Simulation summary

Sr2YAgF8 (I4/mmm) / PET-MAD-S 1.6+D3(BJ) (machine-learned potential) / unit cell volume (Z = 2): 359.9 Å³
TiV2O7 (Pbca) / r²SCAN+U / volume of the conventional unit cell (Z = 8): 1278 Å³